RbTl₂UTe₄ (space group No. 10) | r2SCAN+rVV10 | net spin moment 0.00 Bohr magnetons per atom
ZrCuSi(0 0 1) surface (space group No. 62), film 7.2 angstroms in thickness | MACE-MPA-0 (machine-learned potential) | surface formation energy 1.90 J m-2
δ-NbN(100) with a tetragonal HfO₂(001) (distorted by relaxation) overlayer | r2SCAN+rVV10 (remark: an idealized interface; this method failed its lab check) | static (relaxed-ion) inverse interfacial capacitance 0.1 m²/F | relaxed-ion EOT penalty 0.0 Å
FrAuH₃ (space group No. 139) | hybrid DFT (HSE06) | calculated direct band gap 4.00 eV | calculated electronic band gap E_g with SOC included 3.70 eV | calculated smallest same-k valence-to-conduction gap with SOC 3.91 eV
PtAu₅ (space group No. 65) | DFT (r2SCAN) | DOS at the Fermi level (SOC included) 0.37 per eV per atom
CdS (space group P63mc) | r2SCAN+rVV10 | G-modulus 16.1 GPa | elastic modulus (E) 44.4 GPa | Poisson's ratio σ 0.38 | ρ_calc 4.79 g/cm³ | bulk modulus −V(∂P/∂V) 63.0 GPa | Ranganathan–Ostoja-Starzewski anisotropy index 0.21 [lab value: CdS (hexagonal, P63mc): shear modulus 15 GPa (polycrystal, 293 K), Young's modulus 42 GPa (293 K, polycrystal average from single-crystal data), Poisson's ratio 0.38 (polycrystal, 293 K); CdS (phase not stated): density 4.82 g/cm³ (single crystal, hexagonal, class 6mm); CdS (wurtzite, P63mc): bulk modulus 62 GPa (298 K)]
TiRh₄Zn₂In (space group No. 123) | DFT (r2SCAN) | electric field gradient V_zz at Ti -0.18 ×10²¹ V/m² | EFG asymmetry parameter η at the Ti site 0.00 | magnitude of the Ti quadrupole coupling constant 1.05 MHz | highest NQR transition frequency for Ti 0.225 MHz | electric field gradient V_zz at Rh -3.15 ×10²¹ V/m² | EFG asymmetry parameter η at the Rh site 0.50
Sn₂GeTa₄O₁₃ (space group No. 1) | DFT (PBEsol) | ρ_calc 6.99 g/cm³ | energy relative to the most stable decomposition products 8 meV atom⁻¹
NaNdSe₂ (space group No. 166) | r2SCAN+rVV10 | elastic constant C11 91.4 GPa | elastic constant C12 24.7 GPa | elastic constant C13 22.8 GPa | elastic constant C33 55.5 GPa | elastic constant C44 24.2 GPa | elastic constant C14 5.2 GPa
BaMgF₄(1 1 0) surface (space group No. 63), F termination above Ba, from the bulk band edges | hybrid DFT (HSE06) | CBM depth below vacuum -0.97 eV
Fe2Cr(PO4)3 (space group R-3c) | hybrid DFT (HSE06) | calculated direct band gap 4.05 eV
Ag(NH3)Br (space group P21/m) | r2SCAN and r2SCAN+rVV10 | static dielectric constant κ 6.6
TaZn₂Al(2 2 1) surface (space group No. 123) | DFT (r2SCAN) | surface formation energy 2.07 J m-2
rock-salt MgO(100)/tetragonal CaO₂(001) junction | r2SCAN+rVV10 with HSE06 band edges | valence band step from CaO₂ to MgO 0.0812 eV | conduction band step from CaO₂ to MgO 1.66 eV
ScNbW₄ (space group No. 216) | DFT (PBEsol) | lowest zone-center optical phonon frequency (negative if imaginary) 127.8 cm⁻¹ | electron-phonon coupling constant λ 0.200 | mean free path of electrons at room temperature 16.82 nm
Ba₂ThTe₄ (space group No. 55), temperature: 900, bands: hse06, carriers: electrons, doping: 19 | AMSET without the carriers' screening of phonons (r2SCAN's bands fitted to HSE06's, with spin-orbit coupling) | μ_e (AMSET, 900 K) 5 cm2/V·s | AMSET-calculated n-type mobility at 900 K along the axis with the second-highest mobility 3 cm2/V·s | fraction of electron scattering due to polar phonons in the pure crystal at 900 K 96 % | Fröhlich scattering rate for electrons in the pristine material at 900 K 529.5 per ps | μ_e (n = 10¹⁹ cm⁻³, 900 K, AMSET) 4 cm2/V·s | electrical conductivity at an electron concentration of 10¹⁹ cm⁻³ and 900 K (AMSET) 7 S/cm